TiCoRu₂B (titanium cobalt ruthenium boride) in P4/mbm by r2SCAN meta-GGA → density 8.95 g/cc, E_compound − E_competing phases 20 meV atom⁻¹, cohesion energy 6.13 eV atom⁻¹, D(EF) 0.45 per eV per atom
a-Te₆₁Sb₃₉ by r²SCAN+rVV10 (remark: a learned potential made the glass) → density 5.85 g/cc
CoFeAm₂O₆ (cobalt iron americium oxide) in P2₁/c by r²SCAN+U → density 10.29 g/cc, formation energy with SOC -2.439 eV atom⁻¹
Sc₄SSeTe₄ in Pm by r²SCAN+D3(BJ) → density 4.840 g/cc, mean nearest-neighbor separation 2.742 Å, a-axis length 6.958 Å, b lattice parameter 4.019 Å, lattice constant c 10.10 Å, conventional-cell β 103.2 °
LiCaGe3 in P-3m1 by r2SCAN meta-GGA → density 4.14 g/cc, E_compound − E_competing phases 39 meV atom⁻¹, cohesion energy 3.48 eV atom⁻¹, D(EF) 0.10 per eV per atom
W-Ni-Ag compound WNi₂Ag in P4/mmm by r2SCAN meta-GGA → density 12.66 g/cc, mean nearest-neighbor separation 2.615 Å, a-axis length 2.696 Å, lattice constant c 7.381 Å, average distance from the Ag site to its 12 nearest neighbors 2.712 Å
Ta₁₂Al₃C₈ (tantalum aluminum carbide) in P6₃/mcm by r2SCAN meta-GGA → density 12.85 g/cc, E_compound − E_competing phases -2 meV atom⁻¹, cohesion energy 7.94 eV atom⁻¹, D(EF) 0.21 per eV per atom
Ca3H3Cl in P4/nmm by r2SCAN meta-GGA → density 1.97 g/cc, cohesion energy 3.10 eV atom⁻¹
a-ZrO₂-Sc₂O₃-HfO₂-Al₂O₃ (22 mol% HfO₂, 13.4 mol% Sc₂O₃ and 8.5 mol% Al₂O₃, balance ZrO₂) by r²SCAN+rVV10 (remark: a learned potential made the glass) → density 5.66 g/cc
EuMnBi2 in I4/mmm by r²SCAN+rVV10 → density 9.18 g/cc
Co₃Nb₃GeSi₂ in P6̄ by r2SCAN meta-GGA → density 7.954 g/cc, mean nearest-neighbor separation 2.446 Å, a-axis length 6.195 Å, lattice constant c 3.670 Å, average distance from the Nb site to its 15 nearest neighbors 2.876 Å
Ca-La-Fe compound CaLa₃Fe in Pm3̄m by r2SCAN meta-GGA → density 4.90 g/cc